DFT results

Task: estimate the r2SCAN+rVV10 result for CrTiS4 (space group P2/m).
Answer: monolayer total magnetic moment 2.17 μB per formula unit, monolayer thickness t (top to bottom atomic plane) 2.87 Å, strain ε of the layer when freed from the bulk -0.2 %, interlayer d-spacing of the bulk 5.92 Å and minimum interatomic separation between neighbouring layers 3.59 Å

Task: estimate the r2SCAN+rVV10 result for NpBr4 (space group C2/m).
Answer: monolayer total magnetic moment 3 μB per formula unit, monolayer thickness t (top to bottom atomic plane) 4.83 Å, interlayer d-spacing of the bulk 6.86 Å and minimum interatomic separation between neighbouring layers 3.79 Å